DFT results

r2SCAN gives VRe5B2 (Amm2) a conventional cell volume of 194.1 Å³ and a number of atoms in the cell of 16. r2SCAN gives BaAg3F12 (R-3c) a conventional cell volume (hexagonal axes, Z = 6) of 1390 Å³. HSE06 predicts that KLiWO4 (I-4) has a conventional cell volume (Z = 2) of 272.4 Å³. PBE gives Ti2N2S (Cmc21) a conventional cell volume of 370.6 Å³ and a number of atoms in the cell of 20. r2SCAN+rVV10 predicts that RbBiCdTe3 (Cmcm) has a conventional cell volume (Z = 4) of 856.3 Å³. r2SCAN gives Gd2AsN (P4/mmm) a conventional cell volume (4 atoms) of 83.05 Å³ and a volume per atom of 20.76 Å³. LDA predicts that GeHf3O8 (Immm) has a conventional cell volume of 274.2 Å³ and a number of atoms in the cell of 24. PBE gives VWN2 (Imm2) a conventional cell volume of 76.00 Å³ and a number of formula units Z of 2. rVV10 gives Sb3GaSe3STe2 (Cm) a conventional cell volume of 588.1 Å³ and a number of formula units Z of 2. r2SCAN+rVV10 gives NaAlSiO4 (P21) a conventional cell volume of 573.3 Å³ and a number of atoms in the cell of 42. r2SCAN+rVV10 gives Sr2SO (P4/mmm) a conventional cell volume of 91.30 Å³ and a number of formula units Z of 1. r2SCAN+U gives VO (C2/m) a conventional cell volume of 214.0 Å³ and a number of formula units Z of 10.